Calculated properties

1. c-boron nitride, C-Mg pair (C_B–Mg_B): HSE06 net spin moment (charge +1) 1 μB, net spin moment (charge 0) 0 μB, net spin moment (charge -2) 0 μB